DFT (LDA) gives cubic intermetallic LaMn₂ (Fd3̄m) (remark: not the ground state) a unit-cell volume of 379.9 Å³ and a number of formula units Z of 8.
r²SCAN+rVV10 gives triclinic RuC₄O₄F₆ (P1̄) a volume of the conventional unit cell (30 atoms) of 365.1 Å³.
r²SCAN+rVV10 predicts that rhombohedral Cu₃Hf₃S₈ (copper hafnium sulfide) (R3̄m) has a unit cell volume (hexagonal axes, 42 atoms) of 806.0 Å³.
PET-OMat-S (machine-learned potential) predicts that tetragonal intermetallic HfVFeNi (P4mm) has a conventional cell volume (Z = 1) of 55.16 Å³.
DFT (LDA) gives tetragonal KAgC₂ (potassium silver carbide) (P4/mmm) a unit cell volume of 88.28 Å³ and a number of formula units Z of 1.
DFT (r2SCAN) predicts that trigonal Mo₂C (molybdenum carbide) (P3̄1m) has a unit cell volume of 112.3 Å³ and a number of formula units Z of 3.
vdW-DF-cx gives perovskite ScNdO₃ a unit cell volume of 256.4 Å³, a number of formula units Z of 4 and a volume per atom of 12.82 Å³.
DFT (PBE) predicts that WLi (Pmma) has a unit cell volume of 64.40 Å³ and a number of formula units Z of 2.
DFT (r2SCAN) gives monoclinic intermetallic La₅Ga₃ (C2/m) a unit cell volume of 980.8 Å³ and a number of atoms in the cell of 32.
vdW-DF2 gives rhombohedral HfTaC₂ (hafnium tantalum carbide) (R3̄m) a volume of the conventional unit cell (hexagonal axes, 24 atoms) of 298.9 Å³.
EAM (force field) predicts that cubic intermetallic TaW₂Pt (Fm3̄m) has a cell volume V (16 atoms) of 267.9 Å³.
DFT (r2SCAN) predicts that hexagonal intermetallic Ca₃ZnAl₃Sn₂ (P6̄2m) has a unit cell volume of 208.9 Å³ and a number of formula units Z of 1.